According to r2SCAN+rVV10, K₈Hf₄(O₂)F₂₂ (P-1) has a magnetic moment per atom of 0.0 μB per atom.
At the r2SCAN+U level, Li₃NiIn₂O₆ (C2/m) shows an In NQCC (absolute value) of 104 MHz and a max. NQR freq. (In) of 16.0 MHz.
At the r2SCAN level, MoRu₄Ga₃ (I4/mmm) shows a shortest Ru–Ga bond length of 2.60 angstrom and a shortest Mo–Ru bond length of 2.63 angstrom.
At the r2SCAN level, W3O7(PO4) (P212121) shows a calculated electronic band gap Eg with SOC included of 0.00 eV.
According to r2SCAN+rVV10 with HSE06 band edges, hydrogen at an interstitial site (Hᵢ) in Zn₂Sn₂As₃P (C2) has a transition level ε(1-/1+) measured from the VBM of 0.85 eV and a transition level ε(1-/1+) measured down from the CBM of 0.12 eV.
At the r2SCAN+U level, CuZnV₂O₆ (P-1) shows a density of 4.63 g cm⁻³ and a formation energy ΔEcp relative to the most competing phases of 62 meV atom⁻¹.
At the r2SCAN level, CaAuF5 (P-1) shows a me* of 7.30 m0.
At the r2SCAN+rVV10 and r2SCAN level, Sr₃SnSe₄ (Pmm2) shows an αe of 1.74, an electron polaron binding energy of 34 meV, an electron polaron mass of 0.46 m0, a Fröhlich electron-phonon coupling parameter for holes of 1.67, a hole polaron binding energy of 33 meV and an effective mass of the hole polaron of 0.45 m0.
According to r2SCAN+rVV10, CsAuP (Cmce) has an energy offset between the first and second valence bands of 0.00 eV.
According to r2SCAN with HSE06 band edges, magnesium on the yttrium site (Mg(Y)) in 4M-YSeF (2e site (0.54, 0.25, 0.37)) (remark: further charges may be stable) has a ZPL of the conduction-band-to-defect transition (initial charge state 0) of 2.67 eV, a Franck–Condon relaxation energy on electron trapping by the 0 charge state of 0.59 eV, a mean energy of the phonons coupled to electron capture by a center of charge 0 of 22 meV, a lower-bound Huang-Rhys factor for capture of an electron by the defect with charge 0 of 26.2, a classical electron capture barrier ΔEb (initial charge 0) of 1.84 eV and a luminescence band maximum for radiative capture of an electron by the defect with charge 0 of 2.08 eV.
According to r2SCAN, ZrTi₂Ru₃ (P4/mmm) has a bulk modulus K of 214 GPa.
According to r2SCAN+rVV10 with HSE06 band edges, TiN (100) on top of ScAuSn (100) (remark: this method failed a lab check: a barrier's change between two metals on one substrate) has a Schottky barrier to the conduction band of 0.322 eV and a Schottky barrier to the valence band of -0.167 eV.
According to PBEsol, antimony on the phosphorus site (Sb(P)) in Pt₅NiP (P4/mmm) (1/4 substitution) (remark: not the ground state; doubtful) has an a of 3.848 angstrom, a cell length c of 7.068 angstrom, an average of the 8 shortest interatomic distances from the doping site of 2.584 angstrom and a per-atom volume change ΔV/V0 of 3.210 %.
At the r2SCAN+rVV10 level, NaPaCl₅ (C2/c) shows an energy above the convex hull of 72 meV atom⁻¹, an energy of cohesion of 4.26 eV per atom, a density of 3.32 g cm⁻³ and an E_form (SOC) of -2.180 eV per atom.
According to r2SCAN, V₆PtSn (Pm-3) has a calculated electronic band gap Eg with SOC included of 0.00 eV.
According to HSE06, Lu15YO24 (C2) has an ε∞ of 3.62, a refr. index of 1.90, a Δn of 0.001, a reflectance in the transparent region below the gap of 0.097 and an electronic polarizability of 62.2 Å³ per formula unit.